Simulation summary

With TPSS, we obtain for ScLaMg6 in #123 a cell volume of 194.7 Å³ and a number of formula units Z of 1.